Simulation summary

HSE06 gives the (112̄0) face of hexagonal Y₃CuSiS₇ [P6₃, no. 173] (outermost layer Y, subsurface YS, from the bulk band edges) an E_vac − E_CBM of 2.25 eV.